Simulation summary

compound  space group  functional  remark  result
Th4C2O  C2/m  r²SCAN  the magnetic order is undecided  net moment per formula unit 0.00 μB
Fe3Ru3S8  R-3m  r2SCAN+rVV10  another spin order may be lower  magnetic moment 7.08 μB/formula unit